Calculated properties

NbSr2O4 (I4/mmm), at 10 GPa
functional: r2SCAN
frequency of the lowest Γ-point optical mode (negative values denote imaginary frequencies): 115.1 cm^-1

InPd4Mn2Sb (P4/mmm)
functional: r2SCAN, for the best-conducting or the mean polarisation
remark: above a zero of ε1 at 2.33 eV that is too damped to count
ħω_p of the lowest plasmon (most conductive polarisation or polarisation average): 12.41 eV

Cu2MgCa3 (C2/m)
functional: r2SCAN
minimum Cu–Cu interatomic distance: 2.45 Å
shortest Mg–Cu bond length: 2.72 Å
shortest Ca–Cu bond length: 2.93 Å

BaMnSi2S6 (C2/c), at 600 K
functional: r2SCAN
third-order anharmonic force in classically sampled thermal configurations as a percent of the harmonic force: 25
100 × τ_4ph⁻¹/τ_total⁻¹ for heat-carrying modes: 18
Wigner coherence term as a percentage of total κL: 35

anti-Ruddlesden-Popper Ba4Sb2O (I4/mmm)
functional: r2SCAN+rVV10
bulk elastic modulus: 40 GPa

PtNi3O (Pm-3m)
functional: r2SCAN
DOS at EF: 0.61 per eV per atom

Zn3SmP3 (P63/mmc)
functional: r2SCAN
remark: has imaginary modes; may be too low, without LO-TO splitting
frequency of the highest phonon mode: 373 cm^-1

AgAu2Ge (Fm-3m)
functional: r2SCAN
unscreened free-electron (Drude) plasma energy: 6.02 eV
energy of the lowest plasmon mode: 11.57 eV
localized surface plasmon resonance quality factor −ε1/ε2 at 633 nm: 0.05
solar energy absorption of an opaque layer: 36 %
T_vis of a 10 nm film: 12 %
⟨ε2^inter⟩ (800–2500 nm): 19

orthorhombic PbCsBr3
functional: vdW-DF3-opt2
remark: it relaxed far from the starting structure
E_form: -1.32 eV atom⁻¹

Co3Ga2Ge2 (Immm)
functional: PBEsol+DMFT at 600 K with a fixed double counting
DMFT magnetic-ion character of the band-edge states (lesser of the two edge values, 0 if there is no gap or a broad band defines it): 0.00 %
DMFT average long-lived local moment per Co atom: 0.20 μ_B

ordered In0.25Ga0.5Al0.25P (I-4)
functional: r2SCAN
hole effective mass (harmonic mean over directions): 0.267 m_e
arithmetic mean of the Voigt and Reuss shear moduli: 49.65 GPa
Hill Young's modulus EH: 124.4 GPa
elastic stiffness coefficient c11: 130.4 GPa
elastic stiffness coefficient c12: 60.70 GPa

ZrPdGe (Pnma)
functional: r2SCAN
shortest Pd–Ge bond length: 2.54 Å
shortest Zr–Ge bond length: 2.78 Å